Simulation summary

1. La₂SrTe₄ [I4̄2d]: r²SCAN shifted to the HSE06 gap+SOC refractive index at 589 nm (across c) 3.70, refractive index at 589 nm (along c) 3.68